First-principles data

InAlO3 (P63/mmc); HSE; unit cell volume 108.2 Å³; number of atoms in the cell 10